First-principles data

Formula, Symmetry, Theory, Unscreened Drude plasma energy [eV], Smallest eigenvalue of the unscreened plasma frequency tensor [eV], Energy of the lowest plasmon mode [eV], Negative of the ratio of the real to the imaginary part of the permittivity at 633 nm, Solar absorptance of an opaque sample [%], Fraction of daylight transmitted by a 10-nm-thick film [%]
BaAuAl₂, "R3̄m, No. 166", r²SCAN, 4.28, 2.78, 10.75, 0.04, 51, 49